Computed values

Calculations on Al2GaN3 (P3m1) with WC yield a volume of the conventional unit cell of 65.89 Å³ and a number of atoms in the cell of 6.